Crystal, Space group, Functional, Result
RbS4Sb2Tl, "C2, no. 5", r2SCANh+SOC, volume of the conventional unit cell (Z = 2) 491.4 Å³
AgSc5, "Cm, no. 8", r2SCAN, unit cell volume 280.2 Å³; number of atoms in the cell 12
LuMoGe, I4/mmm, r2SCAN, volume of the unit cell (12 atoms) 225.1 Å³
CuF6LiSr, "P312, no. 149", r2SCAN+D4, cell volume 117.0 Å³; number of atoms in the cell 9
CNTiV, "Cm, no. 8", PBEsol, cell volume V (8 atoms) 72.55 Å³
Ag2MoO4 (silver(I) molybdate), "Fd-3m, no. 227", r2SCAN, unit cell volume 804.2 Å³; number of atoms in the cell 56
Yb (ytterbium), "Fm-3m, no. 225", r2SCAN+rVV10, unit cell volume (4 atoms) 136.0 Å³
LiBe3AlO5, P3m1, r2SCAN, unit-cell volume (Z = 1) 73.20 Å³; volume per atom 7.320 Å³